Calculated properties

SevenNet-0+D3(BJ) (machine-learned potential) gives a sheet of MgCdI4 in P2/m (2 layers) a cleavage energy of 0.21 J/m^2.
r2SCAN with HSE06 band edges gives N substituting for P (NP) in HgP2 in P43212 (Wyckoff position 8b at (0.02, 0.02, 0.63), most favourable chemical potential limit for the defect) a defect formation energy at the valence band maximum (q = 0) of 1.92 eV.
r2SCAN+rVV10 with HSE06 band edges gives Im-3m Ta(110) on Ia-3 In2O3(110) (remark: this method failed a lab check: a barrier's change between two metals on one substrate) an Ec − EF at the interface of -0.661 eV and an EF − Ev at the interface of 3.26 eV.
r²SCAN gives Ag5BiSe4 in Immm a modulus of rigidity of 12.7 GPa, an E-modulus of 35.4 GPa, a ν of 0.40, a crystal density of 7.31 g/cm^3, a K of 58.3 GPa and a universal anisotropy index A^U of 1.5.
r²SCAN predicts that Y2Pt8As in Amm2 has a D(EF) of 0.40 per eV per atom.
r2SCAN+U shifted to the HSE06 gap predicts that Ca3Fe4V6O24 in P-1 has a threshold energy for direct absorption of 1 per micrometer of 3.77 eV, a computed absorption onset energy minus bandgap of 0.02 eV, a threshold energy for direct absorption of 10 per micrometer of 3.94 eV, a direct absorption coefficient at 589 nm of 0.00 per μm and an ideal PCE at 0.5 μm absorber thickness (direct transitions only) of 0.3 %.
r2SCAN+rVV10 predicts that C12H10Br2N2Zn in P-1 has a me* (DOS) of 3.0 m_e, a Nc at 300 K of 1.3e+20 cm^-3, a gap to the next-higher conduction band of 0.00 eV, a hole effective mass mh* of 8.1 m_e, a DOS effective mass m*_DOS (holes) of 6.9 m_e and an effective density of states for holes at T = 300 K of 4.5e+20 cm^-3.
HISS predicts that the (11-20) facet of C40 vanadium disilicide in P6222 (9.8 Å thick film) has an electronic density of states near the Fermi level (within about 0.2 eV) of 0.312 states/eV per atom.
r2SCAN+rVV10 gives Rb6OTe2 in P-3m1 a nearest-neighbour bond length d(Rb–O) of 2.71 Å and a nearest-neighbour bond length d(Rb–Te) of 3.72 Å.
r²SCAN predicts that VMo2Ir3 in Pmmm has a density of states at the Fermi level with spin-orbit coupling of 0.71 per eV per atom.
PBEsol+DMFT at 600 K with a fixed double counting gives Co5Ga4 in I4/mmm (double counting: fixed, bands: pbesol, kelvin: 600) a smaller of the magnetic-ion shares of the valence and conduction band edge states in DMFT, taken as 0 when no gap exists or a wide band sets it of 0.00 %.
r²SCAN gives Mg2ZnS3 in Cc an electron Fröhlich parameter αe of 0.789, an electron polaron stabilization energy of 39 meV, a conduction-band polaron mass of 0.30 m_e, a hole–LO-phonon Fröhlich coupling αh of 1.86, a hole polaron binding energy of 93 meV and an effective mass of the hole polaron of 1.8 m_e.
HSE06@PBE predicts that cesium hexachloropalladate(IV) in Fm-3m has a computed VBM–CBM gap of 2.65 eV.
HSE predicts that Zr diffusing interstitially in bulk 2H-molybdenum disulfide in P63/mmc (+2 charge state, unpaired electrons: 2) (remark: r2SCAN's barrier changed by -0.22 eV from the smaller supercell to the larger, so it may not be converged in the cell's size; The lowest form's or the saddle's largest moves, in the smaller cell and then in HSE06, add up to over 0.8 Å, so HSE06's value is less sure) has an E_mig within the (0 0 1) plane of 1.11 eV.
HSE06 with spin–orbit coupling predicts that n-type carriers in defect chalcopyrite mercury gallium selenide in I-4 has a maximum PF/τ at 300 K of 1.6 ×10¹⁰ W/(m K² s), a maximum PF/τ at 600 K of 4.6 ×10¹⁰ W/(m K² s) and a maximum PF/τ at 900 K of 12 ×10¹⁰ W/(m K² s).
r2SCAN+rVV10 gives CdGa2SnAs4 in I-42m a VB1–VB2 splitting of 0.00 eV.
r²SCAN predicts that CaF2-type PtGa2 has an rms atomic displacement of platinum per Cartesian direction at 298 K of 0.117 Å and an rms atomic displacement of gallium per Cartesian direction at 298 K of 0.114 Å.
r2SCAN+U predicts that manganese iron cyclotetraphosphate in C2/c (T = 300 K) has a force from third-order IFCs as % of that from second-order IFCs at classical thermal displacements of 13, a four-phonon percentage of the total scattering rate of heat-carrying phonons of 36 and a coherence contribution to lattice thermal conductivity in percent of 45.
r²SCAN gives Y5Pd4Pt in P4/mmm an ε2^inter(0.5 eV) of 6.4, an ε2^inter(0.75 eV) of 3.2, an ε2^inter(1 eV) of 3.6, an ε2^inter(1.25 eV) of 8.1, an ε2^inter(1.5 eV) of 12 and an ε2^inter(2 eV) of 8.1.
r2SCAN+rVV10 gives TeSO in P-1 a crystal density of 4.63 g/cm^3, a signed distance to the hull of all other phases (positive above) of 42 meV per atom and a cohesive energy Ec of 3.37 eV/atom.
r²SCAN gives MgNiP in P-62m an EFG tensor eigenvalue Vzz for Mg of -0.26 ×10²¹ V/m², an EFG asymmetry (Mg) of 0.27, a Mg quadrupolar coupling magnitude of 1.24 MHz, a highest zero-field quadrupole resonance frequency of the Mg nuclei of 0.367 MHz, an EFG tensor eigenvalue Vzz for Ni of -1.44 ×10²¹ V/m² and an EFG asymmetry (Ni) of 0.54.
r²SCAN gives ZrRh4Zn2Si in P4/mmm an elastic tensor component C11 of 312 GPa, an elastic tensor component C12 of 145 GPa, an elastic tensor component C13 of 176 GPa, an elastic tensor component C33 of 267 GPa, an elastic tensor component C44 of 88.7 GPa and an elastic tensor component C66 of 121 GPa.
r2SCAN+U gives LiTl2CeBr6 in P21/c a spin splitting between the valence band edges of 0.95 eV and an energy separation between the spin-up and spin-down conduction band minima of 0.85 eV.
HSE gives TiRuAl2 in F-43m a computed VBM–CBM gap of 0.86 eV.
r2SCAN with spin–orbit coupling predicts that Co2Rh3Pt3 in Pmmm has an orbital magnetic moment of cobalt with spins along the b axis of 0.074 μB and a m_orb(Co) for M ∥ a of 0.066 μB.
r²SCAN predicts that La2MgAu4Sn3 in P-4m2 has an EFG tensor eigenvalue Vzz for La of 5.43 ×10²¹ V/m², an EFG asymmetry (La) of 0.87, a La quadrupolar coupling magnitude of 27.0 MHz, a highest zero-field quadrupole resonance frequency of the La nuclei of 5.32 MHz, an EFG tensor eigenvalue Vzz for Mg of -0.50 ×10²¹ V/m² and an EFG asymmetry (Mg) of 0.00.
r²SCAN predicts that C12H8N2O5 in C2/c has a band gap Eg neglecting spin-orbit coupling (r2SCAN) of 2.20 eV.
r2SCAN+rVV10 gives a film of Fm-3m RbBr(100) on P2/c InNbO4(11-1) a work per unit area to separate the interface into two free surfaces of 0.456 J/m^2, a shortest distance across the interface of 2.71 Å and an interfacial dipole of -1.54 eV.
r2SCAN+rVV10 gives C16H32O4 in P-1 a mean atoms-in-molecules (AIM) charge on C of 0.24 e, a mean atoms-in-molecules (AIM) charge on H of 0.02 e and a mean atoms-in-molecules (AIM) charge on O of -1.13 e.
r²SCAN predicts that BaLa in P4/nmm has a crystal density of 4.60 g/cm^3.
r2SCAN+rVV10 gives Fm-3m ZrO2(110) on P-4m2 AlGaAs2(100) [zincblende (110)] a work per unit area to separate the interface into two free surfaces of 1.17 J/m^2, a shortest distance across the interface of 1.72 Å and an interfacial dipole of -1.66 eV.
r2SCAN+rVV10 gives K3SnIrCl8 in Pmn21 a modulus of rigidity of 9.4 GPa, an E-modulus of 24.2 GPa, a ν of 0.29, a crystal density of 3.44 g/cm^3, a K of 19.1 GPa and a universal anisotropy index A^U of 0.23.